With r2SCAN meta-GGA, we obtain for LaLuO3 (lanthanum lutetium oxide) in Pnma, no. 62 a lanthanum phonon band centre of 129 cm-1, a lutetium phonon band centre of 142 cm-1 and an oxygen phonon band centre of 366 cm-1. Calculations on Rb2Pd2US4 in C2/m with r2SCAN meta-GGA yield a 4d-projected local density of states at the Fermi level per eV per palladium atom of 0.37, a 6d-projected local density of states at the Fermi level per eV per uranium atom of 0.067, a 5f-projected local density of states at the Fermi level per eV per uranium atom of 0.50 and a 3p-projected local density of states at the Fermi level per eV per sulfur atom of 0.14. Calculations on CsPr2Ag3Te5 in Cmcm with HSE06 hybrid DFT (remark: 4f levels left out) yield a computed direct band gap of 1.74 eV. Calculations on Cl9CuMn2Tl3 in C2/m, no. 12 with r2SCAN+U yield a splitting between the top valence band and the next same-spin band of 0.23 eV. Calculations on Co3Mn5V3Zn in P3m1, no. 156 (with the lattice vectors of Nb3Mn5Co3Zn) with PBEsol+DMFT yield a computed electronic band gap of 0.00 eV. With HSE06 hybrid DFT, we obtain for Cs2HgS4Sn in P2/c, no. 13 a computed electronic band gap of 3.00 eV. Calculations on In2Al2NP3 in Amm2 with r2SCAN meta-GGA yield a cell length a of 3.891 Å, a b-axis length of 7.636 Å, a c-axis lattice parameter of 10.79 Å, a mass density of 4.046 g/cm3, an average nearest-neighbor distance of 2.221 Å and a minimum first-shell coordination distance d_min of Al of 1.943 Å. Calculations on CoFeAlO4 in P41 with r2SCAN+U yield a Vzz(Co) of 10.2 ×10²¹ V/m², an asymmetry parameter η of the Co EFG tensor of 0.76, an abs(CQ) for Co of 104 MHz, a highest-frequency Co NQR line of 20.9 MHz, a Vzz(Fe) of -2.49 ×10²¹ V/m² and an asymmetry parameter η of the Fe EFG tensor of 0.98. With r2SCAN meta-GGA, we obtain for ZnGeO3 in Pmma a hole density-of-states effective mass of 2.7 m₀, a hole effective density of states (Nv) at 300 K of 1.1e+20 per cm³ and an energy offset between the first and second valence bands of 0.07 eV. With r2SCAN with HSE06 band edges, we obtain for the H interstitial (H_{i}) in CoO6ScSm2 in P2_1/c, no. 14 a number of unpaired electrons (q = +1) of 0.00 and a number of unpaired electrons (q = 0) of 1. With r2SCAN with HSE06 band edges, we obtain for Sb on Te's site in Ba4Nb2TeO12 in R3m an E_ZPL (electron capture, initial charge 0) of 3.27 eV, a relaxation energy for electron capture in charge state 0 of 1.12 eV, an average phonon energy ⟨ħω⟩ for electron trapping at a defect of charge 0 of 48 meV, a Huang–Rhys factor (lower bound) for electron capture in the 0 charge state of 23.3, a classical energy barrier to non-radiative electron capture by the defect in charge state 0 of 1.02 eV and an emission maximum assuming radiative electron capture by a center of charge 0 of 2.14 eV. Calculations on bcc Mo(100) with a cubic Ta3Al2C(100) overlayer with r2SCAN+rVV10 yield a work of interfacial separation of 5.91 J/m², a shortest interatomic distance across the interface of 2.01 Å and a Φ(Ta3Al2C) − Φ(Mo) of 0.424 eV. Calculations on CaAgGa3 in Cmcm with r2SCAN meta-GGA yield a Vzz(Ca) of 1.46 ×10²¹ V/m², an asymmetry parameter η of the Ca EFG tensor of 0.09, an abs(CQ) for Ca of 1.44 MHz, a highest-frequency Ca NQR line of 0.309 MHz, a Vzz(Ag) of -5.06 ×10²¹ V/m² and an asymmetry parameter η of the Ag EFG tensor of 0.95. Calculations on La6PtS2Se3 in C2/m, no. 12 with r2SCAN+rVV10 yield a reflectivity for light of wavelength 450 nm of 17 %, a reflectivity for light of wavelength 550 nm of 14 %, a reflectivity for light of wavelength 633 nm of 37 % and a reflectivity for light of wavelength 650 nm of 40 %. Calculations on Ag4PoSe in Amm2, no. 38 with r2SCAN meta-GGA yield a spectral position of the reflectivity minimum of 610 nm and a reflectance R(λ_dip) of 34 %. Calculations on CaFe4Sn6 in I-42m, no. 121 with r2SCAN meta-GGA yield a Vzz(Ca) of 1.67 ×10²¹ V/m², an asymmetry parameter η of the Ca EFG tensor of 0.19, an abs(CQ) for Ca of 1.65 MHz, a highest-frequency Ca NQR line of 0.352 MHz, a Vzz(Fe) of -3.89 ×10²¹ V/m² and an asymmetry parameter η of the Fe EFG tensor of 0.47.